Formula; Symmetry; Functional; Result
Hf2N2S; P-3m1, no. 164; r²SCAN; "volume of the conventional unit cell 71.20 Å³; number of formula units Z 1"
ScGa2AlO6; R3, no. 146; SevenNet-l3i5 (machine-learned potential); "cell volume (hexagonal axes) 306.6 Å³; number of atoms in the cell 30"
ScCr2Te4; C2/m; r²SCAN; "cell volume V 374.5 Å³; number of atoms in the cell 14; volume per atom 26.75 Å³"
Cs4TiSnCl12; P4/mmm, no. 123; LDA; conventional cell volume (Z = 1) 492.1 Å³
Au3Cu2; Fmmm, no. 69; SevenNet-0 (machine-learned potential); "volume of the conventional unit cell 312.9 Å³; number of atoms in the cell 20"
Ag3CdHg2P3S12; C2, no. 5; PET-MAD-S 1.6 (machine-learned potential); "unit cell volume (42 atoms) 1033 Å³; volume per atom 24.59 Å³"
ThP2; P4/nmm, no. 129; r²SCAN; "unit cell volume 132.5 Å³; number of formula units Z 2"
LaPt4Zn2Al; R-3m, no. 166; r²SCAN; "cell volume (hexagonal axes) 419.5 Å³; number of formula units Z 3"
ZrNbSe2Te2; P-3m1, no. 164; rev-vdW-DF2; "unit cell volume 151.4 Å³; number of atoms in the cell 6"
spinel calcium indium sulfide; -; SevenNet-0+D3(BJ) (machine-learned potential); conventional cell volume (Z = 8) 1381 Å³
alpha-alumina; R-3c, no. 167; revTPSS; "cell volume (hexagonal axes, 30 atoms) 258.3 Å³; volume per atom 8.610 Å³"
ZrPt3B; Pm-3m, no. 221; optB88-vdW; "conventional cell volume 78.90 Å³; number of formula units Z 1"
Li3Rh2PaS6; C2/m, no. 12; r²SCAN; "unit cell volume 410.9 Å³; number of atoms in the cell 24"
CrO3; Ama2; r²SCAN; "cell volume 235.5 Å³; number of formula units Z 4"
Tl2HgSn3Cl8; R3m, no. 160; r²SCAN+rVV10; "unit cell volume (hexagonal axes) 1456 Å³; number of atoms in the cell 42"
W3ZrN4; P3m1, no. 156; PET-OMat-S (machine-learned potential); unit-cell volume (8 atoms) 101.8 Å³